r2SCAN+U gives TiVO3 (R3c) a total magnetic moment per formula unit of 0.00 μB. r2SCAN-L gives NbMnRu2 (P4/mmm) (remark: other calculations of this phase find no net moment) a total magnetic moment per formula unit of 3.94 μB. DFT (r2SCAN) predicts that FeOsO4 (Cmmm) has a total magnetic moment per formula unit of 2.39 μB. r2SCAN+rVV10 predicts that Sb3Te2S (P-3m1) has a total magnetic moment per formula unit of 0.00 μB. DFT (r2SCAN) predicts that MnAu2 (I4/mmm) (remark: the magnetic order is undecided) has a total magnetic moment per formula unit of 4.20 μB. DFT (r2SCAN) predicts that tetragonal Sr2MgWO6 has a total magnetic moment per formula unit of 0.00 μB. DFT (PBEsol) gives Fe4O3S3 (R32) (remark: not the ground state) a total magnetic moment per formula unit of 9.71 μB. r2SCAN+rVV10 gives SrCaLaIn5As6 (P3m1) a total magnetic moment per formula unit of 0.00 μB. DFT (r2SCAN) gives NbRuCoNi (Pmmm) a total magnetic moment per formula unit of 1.49 μB. DFT (r2SCAN) predicts that CsCoS2 (Immm) has a total magnetic moment per formula unit of 0.00 μB. DFT (r2SCAN) predicts that MnCu4Zn15 (P4/mmm) has a total magnetic moment per formula unit of 3.07 μB. DFT (r2SCAN) gives CrSbSe (P21/c) a total magnetic moment per formula unit of 0.00 μB. r2SCAN+U gives CoMn2O3 (P42/mmc) a total magnetic moment per formula unit of 0.00 μB. WC gives Fe3Ni2 (P4/mmm) a total magnetic moment per formula unit of 8.91 μB. DFT (r2SCAN) predicts that γ-TiCu (P4/nmm) has a total magnetic moment per formula unit of 0.00 μB. rev-vdW-DF2 gives CoVN2Cl2 (P-6m2) (remark: another spin order may be lower) a total magnetic moment per formula unit of 3.38 μB. DFT (r2SCAN) predicts that Rb2Na(O2)4 (C2/m) has a total magnetic moment per formula unit of 5.00 μB. DFT (r2SCAN) predicts that half-Heusler TiPtGe (F-43m) has a total magnetic moment per formula unit of 0.00 μB. DFT (r2SCAN) predicts that BaNiSe2 (P4/nmm) has a total magnetic moment per formula unit of 0.00 μB. DFT (r2SCAN) predicts that AlTi7N8 (Fm-3m) has a total magnetic moment per formula unit of 0.00 μB. DFT-LDA predicts that Co2NiGaN (P4/mmm) has a total magnetic moment per formula unit of 1.28 μB. WC gives Mn2Co3Ge (P-3m1) a total magnetic moment per formula unit of 9.0 μB. r2SCAN+U predicts that VPO4 (I-4) has a total magnetic moment per formula unit of 2.00 μB. HISS predicts that Na2Li2RhO4 (C2/m) has a total magnetic moment per formula unit of 1.00 μB.